With Boltzmann equation in r2SCAN+rVV10, we obtain for wurtzite InSb in P63mc (temperature: 300) a mean lattice thermal conductivity at 300 K by the Boltzmann equation in r2SCAN of 11.55 W/(m K), a lattice thermal conductivity in its worst direction at 300 K by the Boltzmann equation in r2SCAN of 11.20 W/(m K), a ratio of the best direction's lattice thermal conductivity to the worst's at 300 K by the Boltzmann equation in r2SCAN of 1.05, a mean width of the phonons, as a share of their frequency, in r2SCAN with dispersion forces at 300 K of 1.2 % and a share of the lattice thermal conductivity that is tunnelling between modes at 300 K by the Boltzmann equation in r2SCAN of 0.31 %. Experimentally, InSb (F-43m) has a thermal conductivity of 0.16 W/(cm K) (300 K, lattice part, n-type).